NiCu₃ (Pm3̄m, no. 221) by r2SCAN, harmonic → phonon entropy at 298 K calculated with r2SCAN 120.0 J/(mol K), r2SCAN maximum zone-center phonon frequency without the nonanalytic correction 270 cm⁻¹, largest-magnitude imaginary frequency in the r2SCAN phonon spectrum (shown as negative, 0 if none) 0 cm⁻¹, minimum optical phonon frequency at q = 0 (r2SCAN, imaginary given as negative) 184 cm⁻¹, mean vibrational frequency from the r²SCAN functional 185 cm⁻¹, DFT-r2SCAN zero point energy 34.3 meV per atom
Ba₄PtZn₃ (Pmm2, no. 25) by r2SCAN, harmonic → phonon entropy at 298 K calculated with r2SCAN 421.6 J/(mol K), r2SCAN maximum zone-center phonon frequency without the nonanalytic correction 148 cm⁻¹, largest-magnitude imaginary frequency in the r2SCAN phonon spectrum (shown as negative, 0 if none) 0 cm⁻¹, minimum optical phonon frequency at q = 0 (r2SCAN, imaginary given as negative) 29 cm⁻¹, mean vibrational frequency from the r²SCAN functional 76 cm⁻¹, DFT-r2SCAN zero point energy 14.2 meV per atom
Y₂HfN₃ (Immm, no. 71) by r2SCAN, harmonic → phonon entropy at 298 K calculated with r2SCAN 126.0 J/(mol K), r2SCAN maximum zone-center phonon frequency without the nonanalytic correction 524 cm⁻¹, largest-magnitude imaginary frequency in the r2SCAN phonon spectrum (shown as negative, 0 if none) 0 cm⁻¹, minimum optical phonon frequency at q = 0 (r2SCAN, imaginary given as negative) 124 cm⁻¹, mean vibrational frequency from the r²SCAN functional 312 cm⁻¹, DFT-r2SCAN zero point energy 58.0 meV per atom
TlFeF6 (R-3) by harmonic phonons (r2SCAN, with PBEsol+U's Born charges) → phonon entropy at 298 K calculated with r2SCAN 218.4 J/(mol K), harmonic phonon specific heat Cph at 298 K using the r2SCAN functional 171.2 J/(mol K), r2SCAN maximum zone-center phonon frequency without the nonanalytic correction 564 cm⁻¹, largest-magnitude imaginary frequency in the r2SCAN phonon spectrum (shown as negative, 0 if none) 0 cm⁻¹, minimum optical phonon frequency at q = 0 (r2SCAN, imaginary given as negative) 112 cm⁻¹, mean vibrational frequency from the r²SCAN functional 254 cm⁻¹
γ-MoC by r2SCAN, harmonic → phonon entropy at 298 K calculated with r2SCAN 26.6 J/(mol K), r2SCAN maximum zone-center phonon frequency without the nonanalytic correction 605 cm⁻¹, largest-magnitude imaginary frequency in the r2SCAN phonon spectrum (shown as negative, 0 if none) 0 cm⁻¹, minimum optical phonon frequency at q = 0 (r2SCAN, imaginary given as negative) 514 cm⁻¹, mean vibrational frequency from the r²SCAN functional 436 cm⁻¹, DFT-r2SCAN zero point energy 81.2 meV per atom; vs measured: MoC (phase not stated): standard entropy = 36.7 J/(mol K) (298.15 K)
HfTiN2 (R-3m) by r2SCAN, harmonic → phonon entropy at 298 K calculated with r2SCAN 76.8 J/(mol K), r2SCAN maximum zone-center phonon frequency without the nonanalytic correction 559 cm⁻¹, largest-magnitude imaginary frequency in the r2SCAN phonon spectrum (shown as negative, 0 if none) 0 cm⁻¹, minimum optical phonon frequency at q = 0 (r2SCAN, imaginary given as negative) 163 cm⁻¹, mean vibrational frequency from the r²SCAN functional 351 cm⁻¹, DFT-r2SCAN zero point energy 65.2 meV per atom
Ti₂NiSi₂ (C2/m, no. 12) by r2SCAN, harmonic → phonon entropy at 298 K calculated with r2SCAN 114.0 J/(mol K), r2SCAN maximum zone-center phonon frequency without the nonanalytic correction 465 cm⁻¹, largest-magnitude imaginary frequency in the r2SCAN phonon spectrum (shown as negative, 0 if none) 0 cm⁻¹, minimum optical phonon frequency at q = 0 (r2SCAN, imaginary given as negative) 116 cm⁻¹, mean vibrational frequency from the r²SCAN functional 268 cm⁻¹, DFT-r2SCAN zero point energy 49.8 meV per atom
Sc3GeS2 (Immm) by r2SCAN, harmonic → phonon entropy at 298 K calculated with r2SCAN 159.6 J/(mol K), r2SCAN maximum zone-center phonon frequency without the nonanalytic correction 293 cm⁻¹, largest-magnitude imaginary frequency in the r2SCAN phonon spectrum (shown as negative, 0 if none) 0 cm⁻¹, minimum optical phonon frequency at q = 0 (r2SCAN, imaginary given as negative) 136 cm⁻¹, mean vibrational frequency from the r²SCAN functional 214 cm⁻¹, DFT-r2SCAN zero point energy 39.8 meV per atom